{"formula": "tetragonal EuCuSeF", "sg": "P4/nmm, tetragonal", "xc": "DFT-r2SCAN", "unit-cell volume [Å³]": 141.7, "number of atoms in the cell": 8}
{"formula": "tetragonal SrCuSi", "sg": "P4/nmm, tetragonal", "xc": "MACE-MPA-0 (machine-learned potential)", "unit-cell volume (Z = 2) [Å³]": 133.9}
{"formula": "tetragonal CdAt₂", "sg": "P4₂/nmc, tetragonal", "xc": "DFT (LDA)", "unit-cell volume [Å³]": 249.1, "number of formula units Z": 2}
{"formula": "hexagonal Y₃Ag₃Hg₂", "sg": "P-62m, hexagonal", "xc": "DFT (LDA)", "unit-cell volume (8 atoms) [Å³]": 177.0}
{"formula": "monoclinic AlInGa₆As₂Sb₆", "sg": "Cm, monoclinic", "xc": "PET-MAD-S 1.6 (machine-learned potential)", "unit-cell volume [Å³]": 902.3, "number of atoms in the cell": 32}
{"formula": "orthorhombic Nd₄PO₄I", "sg": "Cmcm, orthorhombic", "xc": "DFT-r2SCAN", "unit-cell volume (40 atoms) [Å³]": 867.6}
{"formula": "Sc3MgCu4", "sg": "R-3m", "xc": "DFT-r2SCAN", "unit-cell volume (hexagonal axes) [Å³]": 396.5, "number of formula units Z": 3}
{"formula": "Ta2Pt", "sg": "I4/mcm", "xc": "DFT-r2SCAN", "unit-cell volume [Å³]": 211.3, "number of formula units Z": 4, "volume per atom [Å³]": 17.61}
{"formula": "nickel (Ni)", "xc": "AM05", "unit-cell volume [Å³]": 41.37, "number of atoms in the cell": 4}
{"formula": "rock-salt hafnium(IV) carbide", "sg": "Fm-3m, cubic", "xc": "DFT-PBEsol", "unit-cell volume (Z = 4) [Å³]": 97.76}
{"formula": "rock-salt manganous oxide", "xc": "r2SCAN+U", "unit-cell volume (Z = 4) [Å³]": 87.68}
{"formula": "cubic indium(III) tungstate (In₂W₃O₁₂)", "sg": "P2₁3, cubic", "xc": "DFT-r2SCAN", "unit-cell volume (Z = 4) [Å³]": 1353}
{"formula": "CuAg2In", "sg": "I4/mmm", "xc": "DFT-r2SCAN", "unit-cell volume (8 atoms) [Å³]": 135.0}
{"formula": "rhombohedral Pb₄FeSb₃O₁₃", "sg": "R3m, rhombohedral", "xc": "r2SCAN+U", "unit-cell volume (hexagonal axes, 63 atoms) [Å³]": 871.3}
{"formula": "U2Hf", "sg": "P6/mmm", "xc": "DFT-HSE06", "unit-cell volume [Å³]": 61.10, "number of formula units Z": 1}
{"formula": "orthorhombic Ba₂CaGaTe₄I", "sg": "Cmc2₁, orthorhombic", "xc": "DFT-r2SCAN", "unit-cell volume (36 atoms) [Å³]": 1335}
{"formula": "Hg2TeS", "sg": "I-42d", "xc": "r2SCAN+rVV10", "unit-cell volume [Å³]": 477.8, "number of formula units Z": 4}
{"formula": "monoclinic Cd₆S₂Te₃Se", "sg": "Cm, monoclinic", "xc": "Stillinger-Weber (force field)", "unit-cell volume (24 atoms) [Å³]": 711.9, "volume per atom [Å³]": 29.66}
{"formula": "HfTiNbN3", "sg": "P3m1", "xc": "WC", "unit-cell volume [Å³]": 63.21, "number of formula units Z": 1, "volume per atom [Å³]": 10.54}
{"formula": "rhombohedral Nb₂Mo₃Al", "sg": "R-3m, rhombohedral", "xc": "HSE12s", "unit-cell volume (hexagonal axes, 18 atoms) [Å³]": 295.1}
{"formula": "wurtzite indium monophosphide", "sg": "P6₃mc, hexagonal", "xc": "DFT-r2SCAN", "unit-cell volume [Å³]": 103.0, "number of atoms in the cell": 4}
{"formula": "MoAlGe2", "sg": "P42/mnm", "xc": "DFT-r2SCAN", "unit-cell volume [Å³]": 300.2, "number of formula units Z": 4}
{"formula": "NiO", "sg": "Pm-3m", "xc": "rSCAN", "remark": "not the ground state", "unit-cell volume [Å³]": 17.34, "number of formula units Z": 1}
{"formula": "Co2AgAl3", "sg": "P4/mmm", "xc": "DFT-r2SCAN", "unit-cell volume [Å³]": 77.94, "number of formula units Z": 1}
{"formula": "marcasite-type RuP2", "sg": "Pnnm", "xc": "vdW-DF2", "unit-cell volume [Å³]": 96.72, "number of atoms in the cell": 6}
{"formula": "zinc-blende ZnS", "sg": "F-43m", "xc": "DFT (LDA)", "unit-cell volume (8 atoms) [Å³]": 149.6}
{"formula": "γ-TiCu", "sg": "P4/nmm", "xc": "RPBE", "unit-cell volume [Å³]": 59.60, "number of formula units Z": 2}
{"formula": "ScRhInAl4", "sg": "P4/mmm", "xc": "DFT-PBEsol", "unit-cell volume (Z = 1) [Å³]": 122.8}
{"formula": "rhombohedral strontium titanium trioxide (SrTiO₃)", "sg": "R3m, rhombohedral", "xc": "MACE-MPA-0 (machine-learned potential)", "unit-cell volume (hexagonal axes, Z = 3) [Å³]": 185.6}
{"formula": "CuF2", "sg": "Pbcn", "xc": "r2SCAN+U", "unit-cell volume (Z = 4) [Å³]": 135.5, "volume per atom [Å³]": 11.29}
{"formula": "tetragonal FeCo₂", "sg": "I4/mmm, tetragonal", "xc": "DFT-r2SCAN", "unit-cell volume (Z = 2) [Å³]": 67.38, "volume per atom [Å³]": 11.23}
{"formula": "rhombohedral Cs₂NaCoPd₃Te₆", "sg": "R-3m, rhombohedral", "xc": "DFT-r2SCAN", "unit-cell volume (hexagonal axes, 39 atoms) [Å³]": 1183}